r²SCAN + spin-orbit coupling predicts that hole carriers in K₂Cu₂ThS₄ [C2/m] (remark: The undoped crystal's own electrons and holes change the coefficient by 10 μV/K or more up to 10¹⁸ per cm³ at 900 K, and the second set's often at heavier doping and lower temperature too. Those values hang on the gap, and on giving electrons and holes the same relaxation time. r2SCAN usually makes a gap too narrow. HSE06 gives these bands a gap of 1.95 eV) has a maximum S²σ/τ at 300 K of 12 ×10¹⁰ W/(m K² s), a maximum S²σ/τ at 600 K of 18 ×10¹⁰ W/(m K² s) and a maximum S²σ/τ at 900 K of 21 ×10¹⁰ W/(m K² s). r²SCAN gives HfTi₃Bi [C2/m] a volume of 20.2 Å³/atom.